r2SCAN+SOC run on AgMoO3F (space group P21/m), electrons as charge carriers finished: Seebeck coefficient at 300 K and a carrier concentration of 1e+18 cm⁻³ = -627 μV K⁻¹, Seebeck coefficient at 300 K and a carrier concentration of 1e+19 cm⁻³ = -430 μV K⁻¹, Seebeck coefficient at 300 K and a carrier concentration of 1e+20 cm⁻³ = -246 μV K⁻¹, Seebeck coefficient at 300 K and a carrier concentration of 1e+21 cm⁻³ = -135 μV K⁻¹
r2SCAN+rVV10 run on calcium silver lead chloride CaAg2PbCl8 (space group P2/m) finished: magnetic moment on the silver atom = 0.11 μB
r²SCAN run on Gd3Y13O24 (space group C2) finished: magnetization M = 0.2 μB/atom
r2SCAN+rVV10 run on CuSbAs2 (space group I-42d) finished: volume-normalized absorption cross section of a small nanosphere in water (400–700 nm) = 12 μm²/μm³, volume-normalized absorption cross section of a small nanosphere in water (700–1350 nm) = 5.1 μm²/μm³
HSE06 run on CsMnCr2O8 (space group P-1) finished: computed energy gap = 2.7 eV
r²SCAN run on intermetallic Mg3Hf5 (space group Pmm2) finished: Hf-5d N(E_F) per eV per Hf atom = 0.84
r2SCAN+U run on GdMnGe2O7 (space group Cmme) finished: volume = 11 Å³/atom
r²SCAN run on intermetallic HfRe2 (space group P63/mmc) finished: shortest Re–Re distance = 2.54 Å, shortest Hf–Re bond length = 3.05 Å
rev-vdW-DF2 run on ordered In0.125Ga0.875Se0.875S0.125 (space group P3m1), +3% (0001) biaxial strain finished: energy difference ΔE with respect to the unstrained lattice = 13.00 meV/atom, mean in-plane stress σ_∥ (positive = tensile) = 2.685 GPa
r²SCAN run on intermetallic CaPt2ZnGa (space group I-4m2) finished: G = 23.2 GPa, Young's modulus = 65.0 GPa, negative ratio of transverse to axial strain = 0.40, crystal density = 10 g/cm^3, K = 101 GPa, universal anisotropy index (5G_V/G_R + K_V/K_R − 6) = 0.35
HSE06 run on yttrium scandium indium sulfide Y2ScInS6 (space group R3), nitrogen replacing sulfur, on the 9b lattice site at 0.04, 0.68, 0.27 finished: (+/−) level relative to the valence band maximum = 1.17 eV, (+/−) level's depth below the conduction band minimum = 1.47 eV
r2SCAN+rVV10 run on Rb2NpO2Br4 (space group C2/m) finished: electron effective mass at 22° from [101] = 20 m_e
r²SCAN run on BaAg2Al6 (space group P4/mmm) finished: Re(ε) at 633 nm = -15, ε_2 at 633 nm = 31
r2SCAN+rVV10 run on barium oxide Ba2O (space group P4/nmm), (100) face, top layer half a layer of Ba2O, then Ba2O finished: work function φ = 2.2 eV
r²SCAN run on Hf2AlN (space group R-3m), (10-11) surface, ending in Al over Hf and, on the other side, ending in Hf over N finished: mean surface energy γ = 2.00 J/m^2, average isotropic surface stress (positive = tensile) = 1.3 N/m
r²SCAN run on intermetallic Pd7Pt3 (space group C2/m) (remark: metallic, and in good metals electrons carry most of the heat) finished: bulk-to-shear modulus ratio = 3.49, longitudinal speed of sound = 4.40 km s⁻¹, v_t = 2.00 km s⁻¹, mean sound velocity v_m = 2.26 km s⁻¹, T_Debye = 272 K, κ_L,min = 0.77 W/(m·K)
HSE06 run on intermetallic BaAlSn (space group P-6m2) finished: min. optical phonon freq. at Γ (imag. as negative) = -31.24 cm-1
GGA-PBEsol run on intermetallic LiNb3 (space group P4/mmm) finished: crystal density = 6.65 g/cm^3, formation energy with respect to competing phases = 86 meV/atom, DOS(E_F) = 1.18 per eV per atom
r²SCAN run on ordered Hf0.25Zr0.75Cu (space group Cm) finished: Drude plasma frequency = 2.39 eV, √⟨v_F²⟩ = 2.06 ×10⁵ m/s, product of electrical resistivity ρ and carrier mean free path λ = 19.1 ×10⁻¹⁶ Ω m², lowest free-carrier plasma energy = 2.05 eV, largest principal value of ω_p = 2.55 eV, ρλ product along the best axis = 17.1 ×10⁻¹⁶ Ω m²
HSE06 run on magnesium scandium chromium sulfide Mg2Sc3CrS8 (space group R-3m) finished: computed smallest direct gap = 2.79 eV
r²SCAN run on ordered BaS0.75Se0.25 (space group Pm-3m) finished: CBM effective mass = 0.44 m_e
GGA-PBEsol run on cesium sodium zinc fluoride Cs2NaZnF6 (space group Fm-3m), +1% (111) biaxial strain finished: computed energy gap = 0.0 eV
r2SCAN+rVV10 run on Ag2SiTeS4 (space group P1) finished: CBM effective mass = 0.83 m_e
r2SCAN+rVV10 run on Cs2GeI2Br2 (space group I4/mmm) finished: centroid of the occupied I 5p PDOS (E_VBM = 0) = -2.62 eV, per-atom electron population of the occupied Br(4p) states = 5.6, centroid of the occupied Br 4p PDOS (E_VBM = 0) = -2.48 eV